Calculations on orthorhombic ZrPd5Au2 [No. 55] with DFT-r2SCAN yield an unscreened plasma frequency of 3.74 eV, a Fermi velocity vF (rms) of 5.59 ×10⁵ m/s, a resistivity–mean free path product (ρλ) of 22.3 ×10⁻¹⁶ Ω m², a minimum plasma frequency of 3.03 eV, a maximum plasma frequency of 4.73 eV and a product of resistivity and electron mean free path along the most favourable axis of 15.2 ×10⁻¹⁶ Ω m².
With DD-r2SCANH, we obtain for cubic barium gadolinium tantalate [No. 225] a theoretical energy band gap of 5.62 eV.
With r2SCAN+rVV10 with HSE06 band edges, we obtain for Ca(OH)2/WTe2 bilayer an electron barrier from WTe2 into Ca(OH)2 of 2.53 eV.
With HSE06+SOC, we obtain for holes in orthorhombic CaGaO(BO3) [No. 37] (remark: The holes are so heavy that they may hop rather than move in bands, which the calculation assumes) a Seebeck coefficient at room temperature and a carrier concentration of 1e+18 cm⁻³ of 825 uV/K, a Seebeck coefficient at room temperature and a carrier concentration of 1e+19 cm⁻³ of 626 uV/K, a Seebeck coefficient at room temperature and a carrier concentration of 1e+20 cm⁻³ of 428 uV/K and a Seebeck coefficient at room temperature and a carrier concentration of 1e+21 cm⁻³ of 228 uV/K.
Calculations on W(100)/HfS2 monolayer with r2SCAN+rVV10 with HSE06 band edges (remark: the sheet didn't stay whole; this method failed a lab check: a barrier's change between two contacts, against spectra) yield an n-type Schottky barrier height of 0.409 eV and a p-type Schottky barrier height of 1.64 eV.
With DFT-r2SCAN, we obtain for Mg2Zr2Rh3 [R-3m] (remark: metallic, and in good metals electrons carry most of the heat) a Pugh's ratio B/G of 2.52, a longitudinal elastic wave velocity (vl) of 4.95 km s⁻¹, a transverse sound velocity of 2.52 km s⁻¹, a mean sound speed of 2.82 km s⁻¹, a T_Debye of 319 K and a minimum lattice thermal conductivity κ_min of 0.80 W/m-K.
With DFT-r2SCAN, we obtain for the (210) surface of TiP2 [Pnma] (ending in Ti over P) a work function of 4.46 eV.
With r2SCAN shifted to the HSE06 gap, we obtain for monoclinic RbSc(CO3)2 [No. 15] a photon energy at which the direct absorption coefficient reaches 1 μm⁻¹ of 6.16 eV, a theoretical onset energy in excess of the band gap Eg of 0.47 eV, a photon energy at which the direct absorption coefficient reaches 10 μm⁻¹ of 6.62 eV, an optical absorption coefficient for vertical transitions at a wavelength of 589 nm of 0.00 per μm and a theoretical maximum power conversion efficiency of a 0.5 μm thick solar cell from direct absorption of 0.0 %.
With DFT-HSE06, we obtain for holes in rhombohedral KHoS2 [No. 166] a (PF/τ)_max (300 K) of 11 ×10¹⁰ W/(m K² s), a (PF/τ)_max (600 K) of 26 ×10¹⁰ W/(m K² s) and a (PF/τ)_max (900 K) of 43 ×10¹⁰ W/(m K² s).
With r2SCAN+U, we obtain for orthorhombic vanadium monoxide (101) [No. 59] (top layer VO, then VO) a theoretical band gap at the surface of 0.83 eV.
With DFT-r2SCAN, we obtain for Hf2Au2InGa [R3m] (1 + 1 superlattice) (remark: doubtful) a reciprocal of the direction-averaged inverse hole effective mass of 0.510 m0.
Calculations on monoclinic PdAg2Au8 [No. 12] with DFT-r2SCAN yield a main component Vzz of the EFG tensor at Ag of -1.06 ×10²¹ V/m² and an Ag-site field-gradient asymmetry parameter of 0.43.
With DFT-PBEsol, we obtain for tetragonal InGeGaTe3 [No. 107] (+2% biaxial strain parallel to (100)) an atomic volume of 27.5 Å3/atom.
With r2SCAN+rVV10, we obtain for rhombohedral Rb3Sc3HfSe8 [No. 166] a n(Rb 4p) per atom summed over filled states of 6.0, a centre of gravity of the occupied Rb 4p states with respect to the top of the valence band of -11.04 eV, a n(Sc 3d) per atom summed over filled states of 1.6, a n(Hf 5d) per atom summed over filled states of 2.6, a n(Se 4p) per atom summed over filled states of 4.9 and a centre of gravity of the occupied Se 4p states with respect to the top of the valence band of -2.11 eV.
Calculations on orthorhombic LiNdSn2 [No. 63] with DFT-r2SCAN yield a n(Nd 5d) per atom summed over filled states of 2.2, an occupied Nd 5d band centre relative to EF of -2.21 eV, a n(Sn 5s) per atom summed over filled states of 1.4, an occupied Sn 5s band centre relative to EF of -7.85 eV, a n(Sn 5p) per atom summed over filled states of 3.0 and an occupied Sn 5p band centre relative to EF of -2.80 eV.
With r2SCAN+rVV10, we obtain for Ca2SnBi [P4/mmm] an imaginary part of the interband dielectric function at 3 eV of 10 and an imaginary part of the interband dielectric function at 5 eV of 7.1.
Calculations on triclinic C18H18ClNOS [No. 2] with DFT-HSE06 yield a theoretical smallest valence-to-conduction band separation at the same k-point of 3.15 eV and a theoretical band gap with SOC of 3.15 eV.
Calculations on tetragonal CrMnFeGa [No. 119] with DFT-r2SCAN yield a ρλ product along the least favorable axis of 17.6 ×10⁻¹⁶ Ω m² and a spin polarization P of the electric current of -35 %.
Calculations on tetragonal VAlAsO [No. 129] with DFT-r2SCAN yield a slope of ln(magnetic moment) vs. ln(volume) of 2.87 and a bulk modulus under hydrostatic loading of 106 GPa.
Calculations on the (021) surface of ScSb15Br48 [Cm] with r2SCAN+rVV10 yield a surface energy per unit area of 0.17 J/m2.
Calculations on Ca2GaVO6 [P21/c] with DFT-r2SCAN yield a me* along b of 2.6 m0, a me* at 17° from c of 3.1 m0 and a CB effective mass me* at 17° from the a* direction of 3.4 m0.
Calculations on the Al vacancy (VAl) in rhombohedral CdAl4Sb4S [No. 160] (Wyckoff position 3a (0, 0, 0.79)) with r2SCAN+rVV10 with HSE06 band edges yield an emission FWHM at room temperature for electron capture in charge state -1 of 0.27 eV.
With DFT-HSE06, we obtain for rock salt thallium iodide a theoretical smallest valence-to-conduction band separation at the same k-point of 2.59 eV, a theoretical band gap with SOC of 2.22 eV and a theoretical smallest direct gap including spin–orbit coupling (SOC) of 2.22 eV. As measured, TlI (Cmcm) has a band gap of 2.8 eV.
Calculations on La3OsO7 [Cmcm] with DFT-r2SCAN yield a Bader partial charge averaged over La sites of 2.15 e, a Bader partial charge averaged over Os sites of 2.32 e and a Bader partial charge averaged over O sites of -1.25 e.